First-principles data

formula & space group & method & minimum optical phonon frequency ω_min at the Γ point (imaginary modes negative) [cm^-1] \\
\hline
HfZr3Pt2 & No. 99 & PBEsol & 71.95 \\